DFT-r2SCAN gives BaMnSO (P2_1/m, no. 11) (remark: doubtful: two programs disagree under PBEsol) a maximum local spin moment of 3.878 μ_B.

PBEsol+U predicts that CuWO3F2 (P2_1/m, no. 11) has a maximum local spin moment of 0.753 μ_B.

DFT-r2SCAN gives CsCrTe2 (R3m, no. 160) a maximum local spin moment of 3.411 μ_B.

DFT-PBEsol gives NpOSe(100) (P4/nmm, no. 129) (slab thickness = 7.6 Å) (remark: doubtful: the result may have an error that comes from the set-up or the analysis) a maximum local spin moment of 2.806 μ_B.